First-principles data

crystal  space group  system  functional  result
cubic CaSnN₂  Fd3̄m  temperature: 300  DFT-r2SCAN  lattice contribution to the c-axis thermal conductivity at room temperature from Boltzmann transport theory at the r2SCAN level 12.98 W/m-K
C15H9NO4  P-1  -  r2SCAN+rVV10  closest C–H contact distance 1.08 angstrom; closest C–O contact distance 1.22 angstrom; closest O–N contact distance 1.23 angstrom; distance between nearest carbon atoms 1.35 angstrom